DFT results

HSE run on Ag3 Nb1 S4 in P-43m, cubic, nickel at the niobium position (Ni_Nb) (remark: further charges may be stable) finished: transition level above valence band (0/-1) = 0.73 eV, transition level below conduction band (0/-1) = 1.83 eV, transition level above valence band (-1/-2) = 2.01 eV, transition level below conduction band (-1/-2) = 0.55 eV, transition level above valence band (-2/-3) = 2.42 eV, transition level below conduction band (-2/-3) = 0.14 eV
r2SCAN+rVV10 with HSE06 band edges run on Sb2Te2S in R-3m, F on S's site finished: transition level above valence band (+1/0) = 0.46 eV, transition level below conduction band (+1/0) = 0.00 eV
HSE run on ordered CdTe0.75S0.25 in Pmm2, orthorhombic, hydrogen at an interstitial site (H_i) (remark: further charges may be stable) finished: transition level above valence band (+1/-1) = 1.32 eV, transition level below conduction band (+1/-1) = 0.03 eV
HSE run on ordered Mg0.25Hg0.25Cd0.5Se in I-42m, tetragonal, lithium at the magnesium position (Li_Mg) finished: transition level above valence band (+1/-1) = 0.50 eV, transition level below conduction band (+1/-1) = 1.10 eV
HSE run on Ag2 B1 In1 Se4 in I-4, tetragonal, selenium vacancy (V_Se) (remark: further charges may be stable) finished: transition level above valence band (+2/0) = 0.48 eV, transition level below conduction band (+2/0) = 1.03 eV
DD-RSH-CAM run on Ba2 S4 Ti1 in Pnma, orthorhombic, hydrogen at an interstitial site (H_i) finished: transition level above valence band (+1/0) = 2.13 eV, transition level below conduction band (+1/0) = 1.45 eV, transition level above valence band (0/-1) = 2.59 eV
HSE run on Ca1 Cu1 N1 in P4_2/mmc, tetragonal, silicon at the nitrogen position (Si_N) (remark: further charges may be stable) finished: transition level above valence band (0/-1) = 0.96 eV, transition level below conduction band (0/-1) = 0.43 eV
HSE run on Li1 Se2 Tb1 in R-3m, rhombohedral, bromine at the selenium position (Br_Se) (remark: further charges may be stable; 4f levels left out) finished: transition level above valence band (+1/0) = 2.29 eV, transition level below conduction band (+1/0) = 0.02 eV